[r²SCAN] EuIrP (P213, #198): magnetic moment = 6.85 μB/formula unit
[r2SCANh] Ba3Nb5O14N (Pc): total magnetization per formula unit = 0.00 μ_B
[r²SCAN] Ca2FeAlPO3 (P4/nmm, #129): total magnetic moment = 0.00 μB per formula unit
[r²SCAN] La2TiO5 (Cmc21): magnetic moment = 0.00 μB/formula unit
[HSE] chalcopyrite-type CuPN2: total magnetization per formula unit = 0.00 μ_B
[GGA-PBEsol] La4Mn3NiSi4 (Pmm2, #25) (remark: another spin order may be lower): net magnetic moment = 3.02 μB per formula unit
[vdW-DF3-opt2] Y3Sc(OH)12 (Pm, #6): total magnetic moment = 0.00 μB per formula unit
[r²SCAN] CsFe2Se3 (Cmcm, #63): total magnetic moment = 0.00 μB per formula unit
[BEEF-vdW] Cs3RbIr2Cl2Br10 (Pmm2, #25) (remark: another spin order may be lower): magnetic moment per formula unit = 2.00 μB
[r²SCAN] K5Sb2P2 (C2/m, #12): magnetic moment = 0.00 μB per formula unit
[r²SCAN] Ba2HfZrO6 (Fm-3m): magnetic moment = 0.00 μB per formula unit
[r²SCAN] CrCo7 (P4/mmm, #123) (remark: another spin order may be lower): magnetic moment = 14.90 μB per formula unit